Computed values

* kesterite Ag$_{2}$ZnSnTe$_{4}$: HSE calculated smallest direct gap 0.88 eV